Zr₂Co₃Si (P6₃/mmc) by the RPA on formation and cohesion (on PBEsol's orbitals) => cohesive energy in the random-phase approximation 5.45 eV per atom
CaZn₂Si₂ (I4/mmm) by the RPA on formation and cohesion (on PBEsol's orbitals) => cohesive energy in the random-phase approximation 2.72 eV per atom, RPA energy of formation ΔE_f -0.25 eV per atom
Ti₂Ag (I4/mmm) by the RPA on formation and cohesion (on PBEsol's orbitals) => cohesive energy in the random-phase approximation 3.89 eV per atom
CuInGeS₄ (I4̄) by the RPA on formation and cohesion (on PBEsol's orbitals) => cohesive energy in the random-phase approximation 3.39 eV per atom, RPA energy of formation ΔE_f -0.53 eV per atom
α-LiAlH4 (P21/c) by the RPA on formation and cohesion (on PBE's orbitals) => cohesive energy in the random-phase approximation 2.57 eV per atom, RPA energy of formation ΔE_f -0.21 eV per atom [expt.: cohesive energy 1472.7 kJ/mol (standard enthalpy of atomisation at 298 K), formation enthalpy -116.3 kJ/mol, or -0.2009 eV/atom (298.15 K)]
CaCuAs (P6₃/mmc) by the RPA on formation and cohesion (on PBEsol's orbitals) => cohesive energy in the random-phase approximation 3.41 eV per atom
Ba₂AuAs (Fm3̄m) by the RPA on formation and cohesion (on PBEsol's orbitals) => cohesive energy in the random-phase approximation 3.48 eV per atom